DFT results

* Hf3Cu2Ga4 [C2/m]: r2SCAN meta-GGA permittivity at 633 nm (ε1) 3.8, permittivity at 633 nm (ε2) 18